Mg6Zn2SeS5Te2 [Fmm2] | DFT-HSE06 | alloy formation enthalpy from the Pmm2 parent compounds Mg3ZnSe3Te and Mg3ZnS3Te 5.087 meV/atom